{"compound": "MgAgZn2", "space_group": "#139", "method": "DFT-LDA", "unit cell volume (Z = 2) [Å³]": 120.2}